Computed values

Formula  Space group  Functional  Hole deformation potential Ξh [eV]
Ag2CdGeTe4  No. 82  strained cells' levels (r2SCAN, without spin-orbit coupling)  2.7
CuAu-type CuInS2  -  strained cells' levels (r2SCAN, without spin-orbit coupling)  1.5